| crystal | symmetry | theory | volume of the conventional unit cell (Z = 1) [Å³] |
|---|---|---|---|
| As1 B2 N1 | P-4m2, No. 115 | HSE06 hybrid DFT | 37.68 |